Simulation summary

[r2SCAN+rVV10] LaCoN3 (C2/m): CB to CB+1 separation ΔE at the CBM k-point = 0.46 eV, smallest separation ΔE_min to the next band for near-edge hole states = 0.47 eV, smallest principal effective mass of holes = 1.13 mₑ, m_h* along the heaviest direction = 21.86 mₑ, energy separation between the VBM and the opposite-spin valence band edge = 0.00 eV, energy separation to the next band at the valence band maximum = 0.90 eV